v2-sregTM gives Fr$_{5}$CuO$_{2}$Po (P4/mmm, no. 123) (+1.5% [110] uniaxial strain) (remark: doubtful: the gap is so narrow that the bands may be crossed or inverted) a theoretical minimum vertical band gap of 0.074 eV.
r²SCAN+rVV10 and PBEsol+U predicts that Ba$_{2}$MnTeSe$_{2}$ (Pnma, no. 62) has a highest infrared-active longitudinal optical mode frequency of 238 cm-1.
r²SCAN predicts that BaSm$_{2}$ZnO$_{5}$ (Pnma, no. 62) has a constant-volume specific heat (Cv, 298 K) of 0.327 J g⁻¹ K⁻¹.
r²SCAN+U+rVV10 gives KFe2PdBr8 (Cm) an energy above the hull (EAH) of 96 meV/atom and a calculated density of 4.11 g/cc.
a dielectric-dependent hybrid + SOC gives a La$_{0.5}$Bi$_{0.5}$LuO$_{3}$/SrZrO$_{3}$ heterostructure grown on SrZrO$_{3}$(001) (remark: this method failed a lab check: barrier for electrons) a conduction band offset of SrZrO$_{3}$ with respect to La$_{0.5}$Bi$_{0.5}$LuO$_{3}$ of 0.764 eV.
GGA-PBEsol gives Ga$_{2}$GeS (I$\bar{4}$2d, no. 122) (remark: without LO-TO splitting) an ω$_{max}$(Γ) of 291 cm-1.
r²SCAN predicts that LaAg5Al2 (Immm) has a shortest Ag–Al distance of 2.57 angstrom and a shortest La–Al distance of 3.29 angstrom.
HSE06 gives Ba$_{4}$TaAs$_{4}$ (P4$_{2}$/nmc, no. 137) a theoretical energy gap for one spin direction of 1.59 eV.
HSE06 gives the XPS Ga 2p3/2 signal of InGaO$_{3}$ (R$\bar{3}$, no. 148) an electron binding energy with the valence band edge E$_{v}$ taken as zero of 1111.55 eV.
r²SCAN gives zinc titanium nitride (P4/nmm, no. 129) a calculated density of 4.80 g/cc and an E$_{coh}$ per atom of 4.97 eV/atom.
r²SCAN gives Cs3YTa2O8 (P-3m1) a formation energy of -2.90 eV/atom.
PBEsol+DMFT gives TiSn2O6 (P-31m) a largest long-lived d-shell local moment in the paramagnetic state of 0.016 μ_B and a largest instantaneous d-electron local moment of 1.132 μ_B.
r²SCAN+rVV10 gives RbAgH2Br4 (I222) a mean atomic volume of 26.6 Å^3/atom.
r²SCAN+rVV10 gives cadmium hydroxychloride (P6$_{3}$mc, no. 186) an E$_{exf}$ of 47.4 meV Å⁻², an E$_{exf}$ of 138 meV/atom, a rigid-layer exfoliation energy of 69.8 meV Å⁻², a ΔV$_{vac}$ across the monolayer of 3.92 eV and a layer height h from lowest to highest nucleus of 3.53 angstrom.
r²SCAN predicts that BaYNiS$_{3}$ (Cmcm, no. 63) has a DOS at E$_{F}$ of 0.21 per eV per atom.
BEEF-vdW gives BaPb$_{3}$Se$_{4}$ (Cmmm, no. 65) an elastic Debye temperature θ$_{D}$ of 189.1 K.
DD-RSH-CAM gives Nb on Li's site in Li3NbO4 (I-43m) a ZPL energy for hole capture by the +3 charge state of 4.04 eV, an E$_{rel}$ (h⁺ capture at q = +3) of 1.38 eV, an average vibrational quantum for hole capture by a center of charge +3 of 77 meV, a S (Huang–Rhys, lower bound) for h⁺ capture at q = +3 of 17.8, a classical energy barrier for hole capture by multiphonon emission at charge +3 of 1.28 eV and a luminescence band maximum for radiative capture of a hole by the defect with charge +3 of 2.66 eV.
r²SCAN gives Ca$_{2}$(SO$_{3}$)(SO$_{4}$) (P$\bar{1}$, no. 2) an energy separation ΔE to the next valence band of 0.06 eV.
r²SCAN gives HfTiZn$_{4}$ (F$\bar{4}$3m, no. 216) an unscreened Drude plasma frequency ħω_p of 3.85 eV, a lowest bulk plasmon energy of 14.61 eV, a plasmonic figure of merit −ε′/ε″ at 633 nm of 0.21, an α$_{s}$ (opaque sample) of 41 %, a daylight transmission at 10 nm thickness of 27 % and a mean ε2 over 800–2500 nm (interband only, no Drude term) of 40.
r²SCAN predicts that NaCl-type gadolinium nitride has a bare plasma frequency ω$_{pl}$ of 1.14 eV, a √⟨v_F²⟩ of 5.10 ×10⁵ m/s, an interconnect figure of merit ρλ of 207 ×10⁻¹⁶ Ω m² and a transport spin polarization of 100 %.
r²SCAN predicts that VIr7 (Fm-3m) has an unscreened Drude plasma frequency ħω_p of 7.53 eV, a plasmonic figure of merit −ε′/ε″ at 633 nm of 0.36, an α$_{s}$ (opaque sample) of 25 %, a daylight transmission at 10 nm thickness of 9 % and a mean ε2 over 800–2500 nm (interband only, no Drude term) of 73.
r²SCAN+rVV10 with HSE06 band edges predicts that F$\bar{4}$3m GaSb (110)/R$\bar{3}$m BaGeF$_{6}$ (01$\bar{1}$2) has a valence band offset of GaSb with respect to BaGeF$_{6}$ of 6.13 eV and a conduction band offset of GaSb with respect to BaGeF$_{6}$ of -1.81 eV.
SevenNet-0 (machine-learned potential) gives Ga2S2Te (I41md) (-3% biaxial strain in the (110) plane, other dimensions held) an energy difference ΔE with respect to the unstrained lattice of 7.570 meV/atom and a ⟨σ$_{∥}$⟩ (tension positive) of -1.604 GPa.
r²SCAN predicts that ZrTi$_{2}$Nb (P4/mmm, no. 123) has a formation energy of 0.04 eV/atom.